SnSSe (P63mc) by rev-vdW-DF2 => cell volume V (Z = 2) 147.7 Å³
WRu3Cu2 (P4/mmm) by PET-OMAD-S (machine-learned potential) => unit cell volume 79.36 Å³, number of atoms in the cell 6
indium tin antimonide InSnSb (P3m1) by HSE06 => unit cell volume 88.47 Å³, number of atoms in the cell 3
AlB4N3P2 (Imm2) by GFN1-xTB (tight binding) => cell volume (20 atoms) 191.5 Å³
barium lead zirconium oxide BaPbZr2O6 (P4mm) by PBEsol => unit-cell volume 144.9 Å³, number of formula units Z 1
thallium osmium oxide Tl3OsO5 (Pmma) by r²SCAN => cell volume (Z = 2) 347.8 Å³, volume per atom 19.32 Å³
lithium neptunium tin chloride Li2NpSnCl8 (P-1) by r2SCAN+U => cell volume V 338.3 Å³, number of formula units Z 1, volume per atom 28.19 Å³
Ga7N3As3Sb (Imm2) by r²SCAN => cell volume V (Z = 2) 502.3 Å³
La4P2Te (R-3m) by r2SCAN+rVV10 => volume of the unit cell (hexagonal axes, Z = 3) 670.5 Å³
LiAlPb2O6 (P4/mmm) by PBE => volume of the unit cell (10 atoms) 145.6 Å³
Nb-Cu compound Nb2Cu (P4/nmm) by r²SCAN => volume of the unit cell 96.38 Å³, number of formula units Z 2, volume per atom 16.06 Å³
Ni2O(SO4)2·9H2O (P1) by r2SCAN+rVV10 => unit-cell volume (40 atoms) 334.0 Å³